First-principles data

At the GFN1-xTB (tight binding) level, Ga5P2As2Sb (Imm2) shows a unit-cell volume of 485.2 Å³ and a number of atoms in the cell of 20. At the r2SCAN meta-GGA level, CdY (Pm-3m, #221) shows a unit-cell volume (Z = 1) of 52.12 Å³. According to r2SCAN meta-GGA, cubic LaO3Ti has a unit-cell volume (5 atoms) of 60.98 Å³. At the DFT-LDA level, LaScO3 (P63/mmc) shows a unit-cell volume (10 atoms) of 145.2 Å³. According to N12, ordered SnS0.25Se0.25Te0.5 (Cmmm, #65) has a unit-cell volume (16 atoms) of 458.9 Å³. At the DFT (PBEsol) level, TaNb3C2N2 (P3m1) shows a unit-cell volume of 87.69 Å³ and a number of formula units Z of 1. According to MS1, GeIrPt (F-43m, #216) has a unit-cell volume of 187.5 Å³ and a number of atoms in the cell of 12. According to r2SCAN+rVV10, DyMg3 (Fm-3m) has a unit-cell volume of 384.3 Å³ and a number of atoms in the cell of 16.